Simulation summary

TiWN2 (Imm2) by DFT (r2SCAN) -> states at Fermi level 0.04 per eV per atom